Simulation summary

## trigonal FePdIrO6 in P-31c
r2SCAN+U results
local magnetic moment on Fe: 3.81 μB
local magnetic moment on Pd: 0.12 μB
local magnetic moment on Ir: -0.63 μB
local magnetic moment on O: -0.06 μB

## monoclinic Tl2Pb2OsO6 in C2/m
DFT-r2SCAN results
local magnetic moment on Os: 0.94 μB

## cubic SrVO3 in Pm-3m
DFT-r2SCAN results
local magnetic moment on V: 0.82 μB

## monoclinic K2TlUCl6 in C2/m
r2SCAN+U results
local magnetic moment on U: 2.71 μB

## monoclinic C12H20N2O2 in C2/c
r2SCAN+rVV10 results
local magnetic moment on O: 0.27 μB
local magnetic moment on N: 0.23 μB

## AgCuMnCl6 in C2/c
r2SCAN+U results
local magnetic moment on Ag: -0.09 μB
local magnetic moment on Cu: 0.58 μB
local magnetic moment on Mn: 3.97 μB

## rhombohedral RbIn2NpCl6 in R3
r2SCAN+rVV10 results
local magnetic moment on Np: 3.67 μB

## tetragonal CoNi15 in P4/mmm
DFT-r2SCAN results
local magnetic moment on Co: 1.98 μB

## rhombohedral Cs2Cd3ScF12 in R-3m
DFT-r2SCAN results
local magnetic moment on Cd: 0.08 μB

## triclinic C18H30CoN8O10 in P-1
r2SCAN+rVV10 results
local magnetic moment on Co: 2.60 μB

## Cs2UI4F2 in C2/m
r2SCAN+U results
local magnetic moment on U: 1.57 μB
local magnetic moment on F: -0.04 μB

## tetragonal Ce3O4Te in P4/mmm
r2SCAN+U results
local magnetic moment on O: -0.03 μB
local magnetic moment on Te: -0.04 μB

## monoclinic PaSn2Br8 in C2/m
r2SCAN+rVV10 results
local magnetic moment on Pa: 0.97 μB

## orthorhombic CuMnIrS4 in Imma
DFT-r2SCAN results
local magnetic moment on Cu: -0.10 μB
local magnetic moment on Mn: 3.26 μB
local magnetic moment on Ir: -0.06 μB

## Ca2Co2P2N in C2/m
DFT-r2SCAN results
local magnetic moment on Co: 0.69 μB
local magnetic moment on N: 0.16 μB

## tetragonal EuRu2GeAs in I4mm
DFT-r2SCAN results
local magnetic moment on Eu: 6.75 μB
local magnetic moment on Ru: -0.05 μB

## trigonal NaSrNpBr6 in P-31c
r2SCAN+rVV10 results
local magnetic moment on Np: 3.76 μB

## hexagonal Sc6FeS2 in P-62m
DFT-r2SCAN results
local magnetic moment on Fe: 2.13 μB

## tetragonal CrFe2Ir in I4/mmm
DFT-r2SCAN results
local magnetic moment on Cr: -2.99 μB
local magnetic moment on Fe: 2.97 μB
local magnetic moment on Ir: 0.41 μB

## cubic Ba4Cu6F19 in I23
r2SCAN+U results
local magnetic moment on Cu: 0.68 μB

## rhombohedral Y2Fe15Al2 in R-3m
DFT-r2SCAN results
local magnetic moment on Y: -0.38 μB
local magnetic moment on Al: -0.14 μB

## orthorhombic CrRu3Al2 in Cmmm
DFT-r2SCAN results
local magnetic moment on Cr: 1.56 μB

## C4H10Cl4MoO2 in Cc
r2SCAN+rVV10 results
local magnetic moment on Mo: 1.20 μB

## tetragonal MnPt6Zn in P4/mmm
DFT-r2SCAN results
local magnetic moment on Mn: 4.04 μB

## tetragonal CaLaN in P4/nmm
r2SCAN+rVV10 results
local magnetic moment on Ca: 0.04 μB

## cubic V2RuGa in F-43m
DFT-r2SCAN results
local magnetic moment on Ru: 0.37 μB

## tetragonal Y2NbMnSi2 in P-4m2
DFT-r2SCAN results
local magnetic moment on Y: 0.11 μB
local magnetic moment on Nb: -0.42 μB
local magnetic moment on Mn: 3.36 μB
local magnetic moment on Si: -0.06 μB

## Ni2RuRh3 in Fddd
DFT-r2SCAN results
local magnetic moment on Ni: 0.69 μB
local magnetic moment on Ru: 0.32 μB

## monoclinic KAg2IrF8 in P2/m
DFT-r2SCAN results
local magnetic moment on Ag: 0.26 μB
local magnetic moment on Ir: 0.57 μB

## tetragonal Cu2AsO4 in I41/amd
DFT-r2SCAN results
local magnetic moment on Cu: 0.39 μB
local magnetic moment on O: 0.06 μB

## triclinic C26H36NiO4P2 in P-1
r2SCAN+rVV10 results
local magnetic moment on Ni: 1.53 μB
local magnetic moment on P: 0.03 μB

## monoclinic CsAgScCl6 in C2
r2SCAN+rVV10 results
local magnetic moment on Ag: 0.39 μB